Calculated properties

DFT-r2SCAN predicts that CoPtO$_{2}$ delafossite has a density of 11.61 g/cm³, an energy above competing phases of -113 meV/atom, a cohesive energy of 5.10 eV/atom and a states at Fermi level of 0.10 per eV per atom.